{"formula": "CHN", "sg": "I4mm, tetragonal", "case": "at 2 GPa", "xc": "r2SCAN meta-GGA", "E_onset (α = 10 μm⁻¹) [eV]": 7.001, "reflectance R at λ = 589 nm [%]": 6.043, "index of refraction n for 589 nm light": 1.652, "imaginary part of the refractive index at 589 nm": 0.000, "index of refraction n for 193 nm light": 2.100, "imaginary part of the refractive index at 193 nm": 0.000}
{"formula": "GaSeCl", "sg": "Pnnm, orthorhombic", "xc": "r2SCAN+rVV10", "E_form [eV/atom]": -1.04}
{"formula": "Cu2Al2SeS3", "sg": "C2", "xc": "r2SCAN meta-GGA", "remark": "without LO-TO splitting", "maximum zone-center phonon frequency (no LO-TO splitting) [cm^-1]": 437}
{"formula": "columbite CoNb₂O₆", "xc": "PBE0", "optical permittivity ε_opt": 4.83}
{"formula": "Mn₅Al₈", "sg": "I4̄3m, cubic", "xc": "r2SCAN meta-GGA", "shear modulus [GPa]": 72, "Young modulus [GPa]": 176}
{"formula": "CeCoSi", "sg": "Pnma, orthorhombic", "xc": "r2SCAN meta-GGA", "remark": "the magnetic order is undecided", "largest atomic magnetic moment [μ_B]": 1.16, "μ_0M_s [T]": 0.19, "absolute DOS spin polarization at EF [%]": 15, "min(E_non-FM) − EFM [meV per magnetic atom]": 3}
{"formula": "TbCrO4", "sg": "I41/a", "xc": "r2SCAN+U", "nearest-neighbour bond length d(Cr–O) [Å]": 1.71, "nearest-neighbour bond length d(Tb–O) [Å]": 2.34}
{"formula": "AgHg₂InS₄", "sg": "I4̄2m, tetragonal", "xc": "r2SCAN+rVV10", "zz component of the S electric-field-gradient tensor in its principal axis system [×10²¹ V/m²]": -5.40, "(Vxx − Vyy)/Vzz at the S site": 0.38, "size of the S NMR quadrupolar coupling CQ [MHz]": 9.07, "position of the highest-frequency peak in the sulfur NQR spectrum [MHz]": 4.64}
{"formula": "Sn₃IrS₈", "sg": "R3̄m, rhombohedral", "xc": "r2SCAN+rVV10", "average volume per atom [Å³ per atom]": 21.7}
{"formula": "SrAgCl6", "sg": "R-3m", "xc": "r2SCAN meta-GGA", "density of states within about 0.2 eV of the Fermi energy [states/eV per atom]": 0.265}
{"formula": "Y₂MnIr₂", "sg": "Immm, orthorhombic", "xc": "r2SCAN + spin-orbit coupling", "Mn orbital moment for magnetization along the c axis [μ_B]": 0.040, "Ir orbital moment for magnetization along the c axis [μ_B]": 0.003}
{"formula": "ordered La₂YSn₀.₅Si₀.₅C", "sg": "I4/mmm, tetragonal", "xc": "vdW-DF3-opt1", "density of states within about 0.4 eV of the Fermi energy [states/eV per atom]": 0.526}